DFT results

Crystal & Symmetry & Theory & Energy above the ground-state hull [meV atom⁻¹] & Atomisation energy per atom [eV per atom] & Crystallographic density D$_x$ [g/cm3] \\
\hline
C$_2$H$_3$KN$_8$O$_2$ & #2 & r2SCAN+rVV10 & 365 & 4.42 & 2.06 \\